{"formula": "Ba5P2O2", "sg": "Ima2, #46", "case": "conduction electrons", "xc": "HSE06 with spin–orbit coupling", "thermoelectric power at 300 K and a carrier density of 1e+18 cm⁻³ [uV/K]": -361, "thermoelectric power at 300 K and a carrier density of 1e+19 cm⁻³ [uV/K]": -178, "thermoelectric power at 300 K and a carrier density of 1e+20 cm⁻³ [uV/K]": -66, "thermoelectric power at 300 K and a carrier density of 1e+21 cm⁻³ [uV/K]": -28}
{"formula": "sanmartinite (zinc tungstate)", "case": "(110)-oriented surface, O termination above O, from the bulk band edges", "xc": "HSE06", "E_vac − E_CBM [eV]": 5.2}